Computed values

Compound	Space group	Functional	Result
monoclinic HgKClF2	Pm, No. 6	r2SCAN	volume of the unit cell 106.4 Å³; number of atoms in the cell 5
La2Co2Cl	P-6m2	r2SCAN	volume of the unit cell 116.5 Å³; number of atoms in the cell 5
tetragonal Bi2NiSc	P4/nmm, No. 129	r2SCAN	volume of the unit cell 178.6 Å³; number of formula units Z 2; volume per atom 22.32 Å³
GdC6N9	Cmcm	r2SCAN	volume of the unit cell (Z = 4) 910.1 Å³
monoclinic Al3YO6	C2/m, No. 12	PBE	volume of the unit cell (20 atoms) 233.6 Å³
rhombohedral TaTi4HgF4	R3m, No. 160	r2SCAN+rVV10	volume of the unit cell (hexagonal axes, 30 atoms) 447.6 Å³
Y3PdZn2	P4/mmm	HISS	volume of the unit cell 135.5 Å³; number of formula units Z 1; volume per atom 22.58 Å³
rutile-type SiO2	-	PBEsol	volume of the unit cell 47.43 Å³; number of formula units Z 2
orthorhombic Sb2O6S	P21212, No. 18	PBE	volume of the unit cell 313.6 Å³; number of atoms in the cell 18
monoclinic Zr11ScN16	C2/m, No. 12	r2SCAN	volume of the unit cell (Z = 2) 758.8 Å³
monoclinic Ti3Na2O7	P21/m, No. 11	r2SCAN+rVV10	volume of the unit cell (24 atoms) 286.6 Å³
tetragonal CuTa	P4/nmm, No. 129	LDA	volume of the unit cell (Z = 2) 57.89 Å³
monoclinic Zn2Au2LaIn	C2/m, No. 12	r2SCAN	volume of the unit cell 252.0 Å³; number of atoms in the cell 12
Sr2CoRuO6	C2/m	r2SCAN+U	volume of the unit cell 239.4 Å³; number of formula units Z 2
tetragonal TaZrAs	I4/mmm, No. 139	r2SCAN	volume of the unit cell 220.8 Å³; number of formula units Z 4
NiFe	R-3m	LDA	volume of the unit cell (hexagonal axes, 6 atoms) 61.84 Å³
orthorhombic InI	Cmcm, No. 63	PBEsol	volume of the unit cell 276.2 Å³; number of atoms in the cell 8
RuGe	Pnma	PBEsol	volume of the unit cell (8 atoms) 115.9 Å³
cubic GaCd3N	Pm-3m, No. 221	AM05	volume of the unit cell (5 atoms) 95.10 Å³
tetragonal AgNOF4	P4/ncc, No. 130	r2SCAN	volume of the unit cell (Z = 4) 403.5 Å³
tetragonal In4Tl2Hg2PtAc2	P4/mmm, No. 123	r2SCAN	volume of the unit cell 299.4 Å³; number of formula units Z 1
Ti3C2Bi2	R-3m	r2SCAN	volume of the unit cell (hexagonal axes, Z = 3) 361.8 Å³
monoclinic HgCsSbTe3	P21/m, No. 11	r2SCAN	volume of the unit cell (12 atoms) 479.5 Å³; volume per atom 39.96 Å³
tetragonal AlGa2InAs4	P-4m2, No. 115	PBE+D3(BJ)	volume of the unit cell 195.5 Å³; number of formula units Z 1